With DFT (LDA), we obtain for CeFeGe$_3$ (I4mm, #107) a theoretical band gap E$_g$ of 0.00 eV. When it is measured, the band gap is 0 eV (BaNiSn3 type, a metal, no gap).